CdCl9Cr2Rb3 (No. 164)
functional: r2SCAN+U+rVV10
volume of the unit cell (15 atoms): 380.7 Å³

ScSe3Y (No. 62)
functional: r2SCAN meta-GGA
volume of the unit cell (20 atoms): 486.0 Å³

CrFeGe (No. 216)
functional: r2SCAN meta-GGA
volume of the unit cell (12 atoms): 178.9 Å³
volume per atom: 14.91 Å³

GaSnV6 (No. 53)
functional: DFT (PBE)
volume of the unit cell (16 atoms): 232.2 Å³

FeS4Ti2 (No. 12)
functional: DFT-LDA
volume of the unit cell: 199.7 Å³
number of atoms in the cell: 14

CuLaSTe (No. 14)
functional: r2SCAN+rVV10
volume of the unit cell: 373.6 Å³
number of formula units Z: 4
volume per atom: 23.35 Å³

Cd6Mg3S2Te8Zn (No. 1)
functional: r2SCAN meta-GGA
volume of the unit cell: 634.2 Å³
number of atoms in the cell: 20
volume per atom: 31.71 Å³

Hf3Ta2Zr (No. 123)
functional: HSE03
volume of the unit cell (6 atoms): 126.8 Å³
volume per atom: 21.13 Å³

BaCu2Mg2 (No. 139)
functional: DFT-LDA
volume of the unit cell (10 atoms): 215.7 Å³
volume per atom: 21.57 Å³

Pb4SSe3 (No. 123)
functional: GFN1-xTB (tight binding)
volume of the unit cell (8 atoms): 202.3 Å³

Al5CoY (No. 123)
functional: HSE06 hybrid DFT
volume of the unit cell: 118.8 Å³
number of formula units Z: 1

CoRhAl6 (R3m)
functional: SevenNet-0 (machine-learned potential)
volume of the unit cell (hexagonal axes, Z = 3): 365.3 Å³

Hf2Te (No. 12)
functional: r2SCAN meta-GGA
volume of the unit cell (24 atoms): 577.2 Å³

Ag6KLaO12Sc3Ta (No. 149)
functional: r2SCAN meta-GGA
volume of the unit cell: 369.8 Å³
number of atoms in the cell: 24

caesium lead bromide (No. 167)
functional: mBEEF
volume of the unit cell (hexagonal axes): 1251 Å³
number of atoms in the cell: 30
volume per atom: 41.70 Å³

AgO5TiV (No. 14)
functional: r2SCAN meta-GGA
volume of the unit cell (Z = 4): 420.2 Å³
volume per atom: 13.13 Å³

Gd2Ni2O5 (No. 9)
functional: r2SCAN+U
volume of the unit cell (Z = 4): 464.0 Å³
volume per atom: 12.89 Å³

cubic perovskite BaO3V
functional: r2SCAN meta-GGA
remark: doubtful
volume of the unit cell: 61.22 Å³
number of atoms in the cell: 5
volume per atom: 12.24 Å³

Ag3F4 (P21/c)
functional: r2SCAN meta-GGA
volume of the unit cell: 206.9 Å³
number of formula units Z: 2

AsAuN2 (No. 122)
functional: r2SCAN meta-GGA
volume of the unit cell: 207.8 Å³
number of formula units Z: 4

Ba3In2O9W (No. 164)
functional: r2SCAN+D3(BJ)
volume of the unit cell: 214.9 Å³
number of formula units Z: 1

CoRuTe6W (No. 2)
functional: r2SCAN+rVV10
volume of the unit cell (72 atoms): 1734 Å³

Fe2PdNi (Pmm2)
functional: DFT (PBEsol)
volume of the unit cell (Z = 1): 48.37 Å³

CaWS4 (I41/a)
functional: DFT (PBEsol)
volume of the unit cell (Z = 4): 559.7 Å³